| formula | space group | functional | small-sphere absorption in water over the 400–700 nm range [μm²/μm³] | small-sphere absorption in water over the 700–1350 nm range [μm²/μm³] |
|---|---|---|---|---|
| tetragonal Pt2AgAu9 intermetallic | P4/mmm, No. 123 | r²SCAN | 22 | 4.4 |
| tetragonal barium palladium arsenide (BaPdAs) | I41md, No. 109 | r²SCAN+rVV10 | 21 | 11 |